Formula  Symmetry  Theory  H adsorption energy from a machine-learned potential (structure relaxed with the same potential) [eV]  CO adsorption energy from relaxation with a machine-learned potential [eV]  ΔE_ads(H) − ΔE_ads(CO) (MLIP energies, MLIP-relaxed geometry) [eV]
NiSnGe(0001)  R-3m, #166  learned potential, on a structure that it relaxed and DFT didn't  0.23  -0.32  0.55